1. CsBiS$_{2}$ (R$\bar{3}$m, No. 166): HSE06 calculated lowest direct bandgap 2.37 eV, calculated electronic band gap E$_{g}$ with SOC included 1.41 eV, calculated minimum vertical band gap in the presence of SOC 1.81 eV [experimental value: CsBiS2 (β, CsSbS2 type, P21/c): band gap = 1.43 eV; CsBiS2 (γ): band gap = 1.1 eV]
2. Rh$_{3}$PdZn$_{4}$ (P4/mmm, No. 123): r²SCAN mean net atomic charge of Rh from Bader analysis -0.48 e, mean net atomic charge of Pd from Bader analysis -0.43 e, mean net atomic charge of Zn from Bader analysis 0.47 e
3. In$_{2}$Ga$_{2}$Sb$_{3}$As (R3m, No. 160): r²SCAN enthalpy of formation -0.2 eV atom⁻¹
4. ZrNi$_{3}$Ge$_{2}$Si$_{2}$ (Pm, No. 6), [010]–[100] shear strain: +5.4%: r²SCAN ⟨d$_{NN}$⟩ 2.347 angstrom, smallest first-neighbour distance of nickel 2.222 angstrom
5. Nb$_{2}$Co$_{3}$Ge (P6$_{3}$/mmc, No. 194): r2SCAN + SOC MAE density -2.17 MJ/m³, E$_{MCA}$ -0.37 meV per magnetic atom, net spin magnetization 0.91 T
6. CaCo$_{2}$AlSi$_{2}$ (Cmcm, No. 63): r²SCAN theoretical density 4.51 g/cm^3, E$_{hull}$ (compound itself excluded from the hull) 74 meV atom⁻¹, E$_{coh}$ 4.55 eV atom⁻¹, N(E$_{F}$) 0.23 per eV per atom
7. ZnInGaO$_{4}$ (R3m, No. 160), Zn-site K: DD-RSH-CAM (remark: further charges may be stable) acceptor ionization energy (0/-1) 2.05 eV, transition level ε(0/-1) measured down from the CBM 2.42 eV
8. HfMoSn$_{2}$Se$_{8}$ (C2/m, No. 12): HSE12s (remark: not the ground state) magnetic moment 0.2 μB/atom